DFT results

r²SCAN gives La2Au4Zn3Ga [P-4m2] an EFG V<sub>zz</sub> (La) of 3.16 ×10²¹ V/m², an asymmetry parameter of the electric field gradient at La of 0.58, an absolute value of eQV_zz/h at the lanthanum nucleus of 15.7 MHz, a max. NQR freq. (La) of 3.25 MHz, an EFG V<sub>zz</sub> (Ga) of -1.94 ×10²¹ V/m² and an asymmetry parameter of the electric field gradient at Ga of 0.00.